{"formula": "PmRu2CP", "sg": "Cmcm", "xc": "PBEsol, quasi-harmonic to first order, at constant pressure", "C_p at 300 K (PBEsol) [J/(mol K)]": 107.0}
{"formula": "B2 TmCd", "xc": "PBEsol, quasi-harmonic to first order, at constant pressure, with the electrons' part, if any", "C_p at 300 K (PBEsol) [J/(mol K)]": 51.2}
{"formula": "Sc2MgIn", "sg": "Fm-3m", "xc": "PBEsol, quasi-harmonic to first order, at constant pressure, with the electrons' part, if any", "C_p at 300 K (PBEsol) [J/(mol K)]": 98.0}
{"formula": "Ga3Al2SiSb4", "sg": "P1", "xc": "PBEsol, quasi-harmonic to first order, at constant pressure, with the electrons' part, if any", "C_p at 300 K (PBEsol) [J/(mol K)]": 235}
{"formula": "YAlSi", "sg": "P-6m2", "xc": "PBEsol, quasi-harmonic to first order, at constant pressure", "C_p at 300 K (PBEsol) [J/(mol K)]": 67.8}
{"formula": "ordered Cs0.5Li0.5Br0.5Cl0.5", "sg": "P4/nmm", "xc": "PBEsol, quasi-harmonic to first order, at constant pressure, with the electrons' part, if any", "C_p at 300 K (PBEsol) [J/(mol K)]": 51.6}
{"formula": "PtCu3Zn4", "sg": "I4/mmm", "xc": "PBEsol, quasi-harmonic to first order, at constant pressure", "C_p at 300 K (PBEsol) [J/(mol K)]": 199.2}
{"formula": "LuNi2In", "sg": "Fm-3m", "xc": "PBEsol, quasi-harmonic to first order, at constant pressure, with the electrons' part, if any", "C_p at 300 K (PBEsol) [J/(mol K)]": 100.8}